{"formula": "Cu2O", "sg": "Fm-3m", "xc": "DFT-PBEsol", "density of states within about 0.2 eV of the Fermi energy [states/eV per atom]": 1.401, "mean magnitude of the group velocity on the Fermi surface [10⁵ m/s]": 1.123}
{"formula": "PtFe2W", "sg": "I-4m2", "xc": "DFT-PBEsol", "crystallographic density Dx [g/cm^3]": 15.77, "average nearest-neighbor distance ⟨dNN⟩ [Å]": 2.614, "lattice parameter along the a axis [Å]": 3.697, "c lattice constant [Å]": 7.560, "mean distance d_avg of the 12 nearest atoms from the W site [Å]": 2.634}
{"formula": "La2Ag6Zn", "sg": "P-3m1", "xc": "DFT-r2SCAN", "Bader partial charge averaged over La sites [e]": 1.51, "Bader partial charge averaged over Ag sites [e]": -0.49, "Bader partial charge averaged over Zn sites [e]": -0.09}
{"formula": "chalcopyrite CuAlS2", "sg": "I-42d", "case": "+3% uniaxial strain along [001]", "xc": "DFT-r2SCAN", "strain-induced change in total energy [meV per atom]": 3.485, "axial stress under uniaxial loading (tensile positive) [GPa]": 2.100}
{"formula": "BiMgSr2P", "sg": "Cmc21", "xc": "DFT-HSE06", "high-frequency dielectric constant": 8.43, "optical index n": 2.90, "birefringence magnitude": 0.109, "sub-gap reflectivity R": 0.238, "clamped-ion polarisability [Å³ per formula unit]": 25.7}
{"formula": "CuNiV2", "sg": "P4/mmm", "xc": "DFT-r2SCAN", "perceptual lightness L*": 78, "CIELAB a* (+ red, − green)": 5, "b* coordinate in CIELAB colour space": -4, "chroma (C*ab)": 6}
{"formula": "MnBi3Ag3Se8", "sg": "R-3m", "xc": "r2SCAN with spin–orbit coupling", "magnetization due to electron spin [T]": 0.10}
{"formula": "RuCoMn4", "sg": "Cmmm", "xc": "DFT-r2SCAN", "absorptive part of the interband relative permittivity at 0.5 eV": 25, "absorptive part of the interband relative permittivity at 0.75 eV": 32, "absorptive part of the interband relative permittivity at 1 eV": 30, "absorptive part of the interband relative permittivity at 1.25 eV": 31, "absorptive part of the interband relative permittivity at 1.5 eV": 34, "absorptive part of the interband relative permittivity at 2 eV": 31}
{"formula": "TlKCs2O3", "sg": "C2/m", "xc": "r2SCAN+rVV10", "electron band mass [m_e]": 0.53}
{"formula": "InCuTe2", "sg": "R3m", "xc": "r2SCAN+rVV10", "real part of the relative permittivity at 633 nm": 8.9, "ε″(633 nm)": 5.5}
{"formula": "ScNaK2I6", "sg": "R3", "xc": "r2SCAN+rVV10", "absolute value of the nuclear quadrupole coupling constant of scandium [MHz]": 0.689, "highest Sc NQR frequency [MHz]": 0.148}
{"formula": "NbLaCa2O6", "sg": "R3", "case": "F_O, 9b (0.07, 0.67, 0.28)", "xc": "r2SCAN with HSE06 band edges", "remark": "further charges may be stable", "no-phonon line energy for hole trapping by the defect in charge state 0 [eV]": 4.27, "Franck–Condon shift for hole capture at charge 0 [eV]": 0.99, "mean phonon energy of the q → q + 1 hole-capture transition with q = 0 [meV]": 76, "Huang–Rhys factor (lower bound) for hole capture in the 0 charge state": 13.1, "ΔEb (classical, nonradiative hole capture, q = 0) [eV]": 2.71, "peak emission energy Eem for hole capture at charge 0 (if radiative) [eV]": 3.28}
{"formula": "CaSrGe3", "sg": "Pnma", "xc": "DFT-PBEsol", "ΔEf [eV/atom]": -0.51}
{"formula": "ordered Cs0.5K0.5AlCl4", "sg": "R-3", "xc": "r2SCAN+rVV10", "Vzz(Cs) [×10²¹ V/m²]": -3.66, "Cs-site field-gradient asymmetry parameter": 0.00, "absolute value of the nuclear quadrupole coupling constant of cesium [MHz]": 0.303, "highest Cs NQR frequency [MHz]": 0.065, "Vzz(K) [×10²¹ V/m²]": -0.008, "K-site field-gradient asymmetry parameter": 0.00}
{"formula": "NpCl3F", "sg": "C2/m", "xc": "r2SCAN+rVV10", "spin splitting between the valence band edges [eV]": 0.97, "energy separation between the spin-up and spin-down conduction band minima [eV]": 0.86}
{"formula": "Ag3PS4", "sg": "I-42m", "xc": "DFT-HSE06", "ΔEf [eV/atom]": -0.27}
{"formula": "ordered Hf0.5Zr0.25Ti0.25Se2", "sg": "C2/m", "xc": "r2SCAN+rVV10", "lowest zone-center optical phonon frequency (negative if imaginary) [1/cm]": 38.70}
{"formula": "Nb2NiSr3O9(01-12) slab", "sg": "P-3m1", "case": "top layer half a layer of O, then SrNbO", "xc": "r2SCAN+U", "surface relaxation Δz of the outer O atoms (relative to the slab center, outward positive) [Å]": 0.31}
{"formula": "Al3Zn", "sg": "Cmmm", "xc": "DFT-r2SCAN", "Zn 3d partial density of states at the Fermi level per eV per Zn atom": 0.015, "Al 3p partial density of states at the Fermi level per eV per Al atom": 0.23}
{"formula": "La3Ag2Al4", "sg": "C2/m", "xc": "DFT-r2SCAN", "elastic stiffness constant C46 [GPa]": -2.0}
{"formula": "antifluorite Rb2S", "sg": "Fm-3m", "case": "conduction-band electrons", "xc": "r2SCAN with spin–orbit coupling", "max. power factor/τ (T = 300 K) [×10¹⁰ W/(m K² s)]": 2.5, "max. power factor/τ (T = 600 K) [×10¹⁰ W/(m K² s)]": 6.9, "max. power factor/τ (T = 900 K) [×10¹⁰ W/(m K² s)]": 12}
{"formula": "C10H14CoN8O2", "sg": "P-1", "xc": "r2SCAN+rVV10", "largest sphere-integrated spin magnetisation [μB]": 2.58}
{"formula": "KZn2BO3Cl2", "sg": "R32", "xc": "DFT-r2SCAN", "electron band mass [m_e]": 0.51}
{"formula": "InAs0.6875Sb0.3125/In0.0625Al0.9375Sb on GaSb(001)", "xc": "HSE06 with spin–orbit coupling", "barrier height for electrons going from the first layer to the second layer [eV]": 1.300, "calculated bandgap of the second layer [eV]": 1.402}
{"formula": "Al8CoSr2", "sg": "P4/mmm", "xc": "DFT-r2SCAN", "ΔEf [eV/atom]": -0.07}
{"formula": "full-Heusler Ru2TiGe", "case": "+5.4% [110]/[001] shear strain", "xc": "DFT-PBEsol", "remark": "without LO-TO splitting", "highest phonon wavenumber at q = 0 (without LO–TO splitting) [1/cm]": 256}
{"formula": "CuYSe2", "sg": "P3m1", "xc": "DFT-r2SCAN", "rms displacement of Y along c at 298 K [Å]": 0.102, "√⟨u_⊥c²⟩ of Y at 298 K [Å]": 0.087, "rms displacement of Cu along c at 298 K [Å]": 0.109, "√⟨u_⊥c²⟩ of Cu at 298 K [Å]": 0.128, "rms displacement of Se along c at 298 K [Å]": 0.088, "√⟨u_⊥c²⟩ of Se at 298 K [Å]": 0.092}
{"formula": "RuHfCa2O6", "sg": "P21/c", "xc": "DFT-HSE06", "calculated direct gap Eg^dir [eV]": 1.88}
{"formula": "Ni8MnMg3(01-12) slab", "sg": "R3m", "xc": "DFT-r2SCAN", "surface energy γ [J/m^2]": 1.89}
{"formula": "HgBeSe2", "sg": "I-42d", "case": "Al on Be's site, in the growth that favours it most", "xc": "r2SCAN with HSE06 band edges", "formation energy at the VBM for charge state +1 [eV]": -0.99, "formation energy at the VBM for charge state 0 [eV]": 0.86}
{"formula": "GaCdRbBr6", "sg": "P312", "xc": "DFT-PBEsol", "shear modulus (VRH average) [GPa]": 5.60, "Hill Young's modulus EH [GPa]": 14.93, "C11 [GPa]": 30.81, "C12 [GPa]": 16.21, "C13 [GPa]": 10.00}
{"formula": "non-crystalline Te0.87Se0.07Ag0.06", "xc": "r2SCAN+rVV10", "remark": "a learned potential made the glass; this method failed its lab check; its conductivities tend to be low", "thermal conductivity at 600 K from Allen-Feldman theory [W/mK]": 0.155}